1. tetragonal Mn4FeGa3 (space group #123): r2SCAN meta-GGA formation energy from the elements -0.17 eV/atom
2. SnPt2S2Se4 (space group C2/m): rMS-RPBEl (remark: doubtful: it includes the strain energy of another functional's geometry) formation energy from the elements -0.32 eV/atom
3. monoclinic MnSn3S6 (space group #11): r2SCAN meta-GGA formation energy from the elements -0.56 eV/atom
4. Hf3Rh4Si4 (space group Immm): r2SCAN meta-GGA formation energy from the elements -1.05 eV/atom